Computed values

r2SCAN+rVV10 gives C22H32N2NiO10 in P1 an EFG tensor eigenvalue Vzz for Ni of -5.09 ×10²¹ V/m², an EFG asymmetry (Ni) of 0.80, a Ni quadrupolar coupling magnitude of 19.9 MHz and a frequency of the uppermost Ni NQR line of 11.0 MHz. HSE06 gives Li3Hg2PtO6 in C2/m a calculated band-gap energy of 0.0 eV. r2SCAN+U and HSE06 gives CaCoF4 in I41/a an electronic dielectric constant of 2.26, an ionic dielectric constant of 14.2, a n of 1.50, a double refraction of 0.002, a reflectance in the transparent region below the gap of 0.040 and an electronic dipole polarizability of 5.31 Å³ per formula unit. GW (G0W0 from PBEsol) gives AsB3PSb in P3m1 (at 8 GPa) a calculated band-gap energy of 0.9 eV. r2SCAN predicts that Sr2Pt4InSn3 in P-4m2 has an EFG tensor eigenvalue Vzz for Sr of 1.26 ×10²¹ V/m², an EFG asymmetry (Sr) of 0.15, a Sr quadrupolar coupling magnitude of 9.31 MHz, a frequency of the uppermost Sr NQR line of 1.55 MHz, an EFG tensor eigenvalue Vzz for In of -1.89 ×10²¹ V/m² and an EFG asymmetry (In) of 0.00. r2SCAN gives As2CuSr in I4/mmm an imaginary part of the interband dielectric function at 3 eV of 6.1 and an imaginary part of the interband dielectric function at 5 eV of 8.0. r2SCAN+rVV10 gives MgRbSnTe3 in P21/m a tellurium 5s band centre (filled states only, Fermi level at zero) of -10.85 eV, a 5p orbital population per Te atom (occupied states) of 4.8 and a tellurium 5p band centre (filled states only, Fermi level at zero) of -2.19 eV. r2SCAN+rVV10 gives C18H36La2O18S6 in P-1 a compression modulus of 26 GPa. r2SCAN+rVV10 predicts that BaS3Si in C2/c (at 600 K) has a lattice component of thermal conductivity (κl) of 0.66 W/(m·K), a phonon thermal conductivity of the isotopically pure crystal of 0.67 W/(m·K), a lattice thermal conductivity κL for 100 nm grains of 0.54 W/(m·K), a lattice contribution to the thermal diffusivity of 0.49 mm²/s, a constant-volume volumetric heat capacity ρc_v of 1.37 MJ/(m³ K) and a Cv-weighted anharmonic phonon linewidth as % of frequency of 7.9. r2SCAN predicts that AlIn2 in C2/c has an EFG tensor eigenvalue Vzz for In of -3.45 ×10²¹ V/m², an EFG asymmetry (In) of 0.21, an In quadrupolar coupling magnitude of 64.4 MHz, a frequency of the uppermost In NQR line of 10.7 MHz, an EFG tensor eigenvalue Vzz for Al of -0.77 ×10²¹ V/m² and an EFG asymmetry (Al) of 0.08. HSE06 predicts that GeO5SrTi in P21/c has a calculated band-gap energy of 4.6 eV. r2SCAN+U predicts that CsCu2F7Tl2 in I4/mmm has a magnitude of the Cu spin magnetic moment with spin-orbit coupling of 0.78 Bohr magnetons. r2SCAN predicts that FePtRhTi in I-4m2 has an average Bader charge of Ti of 1.55 e, an average Bader charge of Fe of 0.47 e, an average Bader charge of Rh of -0.75 e and an average Bader charge of Pt of -1.27 e. HSE06 predicts that Br6PbRb4 in R-3c has a calculated min. direct gap of 4.85 eV, a calculated SOC-corrected band gap of 3.89 eV and a calculated minimum direct band gap with spin-orbit coupling of 3.93 eV. r2SCAN with HSE06 band edges gives Ca on the La site in La2MgNiO6 in R-3 (in the growth that favours it most) an E_f(q = -1, EF = E_VBM) of 2.46 eV. r2SCAN+rVV10 gives C6H8ClN3O2 in P21/c a 2p orbital population per C atom (occupied states) of 2.7, a band center ε_2p − E_VBM of occupied C states of -5.16 eV, a 1s orbital population per H atom (occupied states) of 0.7, a band center ε_1s − E_VBM of occupied H states of -5.47 eV, a 2p orbital population per O atom (occupied states) of 4.4 and a band center ε_2p − E_VBM of occupied O states of -3.31 eV. r2SCAN gives AgBa3Sn3 in C2/m a minimum Sn–Sn interatomic distance of 2.84 Å, a distance between the nearest silver and tin atoms of 2.93 Å and a distance between the nearest barium and tin atoms of 3.52 Å. r2SCAN gives NbV2Pd9 in P4/mmm a Nb 4d PDOS at EF (states/eV/Nb atom) of 0.51, a V 3d PDOS at EF (states/eV/V atom) of 1.53 and a Pd 4d PDOS at EF (states/eV/Pd atom) of 0.19. PBE0 predicts that Ga on Ge's site next to N on O's site in rutile GeO2 in P42/mnm has a double acceptor level (1−/2−) above Ev of 3.30 eV. r2SCAN+rVV10 predicts that BiSe3Si2Y6 in C2/m has a mean atomic volume of 26 Å^3/atom. HSE06 predicts that Na2RuNbO6 in P21/c has a calculated min. direct gap of 1.46 eV. r2SCAN gives Gd4O12Zr3 in P1 an avg. on-site spring constant k of Gd of 240 N/m, an avg. on-site spring constant k of Zr of 316 N/m and an avg. on-site spring constant k of O of 179 N/m. r2SCAN predicts that NaSnBrF2 in P21/m has a hole mass 9° off [10−1] of 0.69 mₑ, a hole effective mass along b of 2.4 mₑ and a hole mass 20° off [101] of 5.0 mₑ. r2SCAN+SOC gives neutral Al on the Pt site (site 1 of 2) in Al10Cu2Pt3 in C2/m (45-atom cell) a mean density of states in a window of roughly ±0.4 eV centred on EF of 0.320 states/eV per atom.